Calculated properties

[SCAN] rock-salt TiC [Fm-3m]: volume of the unit cell = 80.81 Å³, number of formula units Z = 4
[HSE06] Y6WO12 [R-3, no. 148]: unit-cell volume (hexagonal axes) = 765.5 Å³, number of atoms in the cell = 57, volume per atom = 13.43 Å³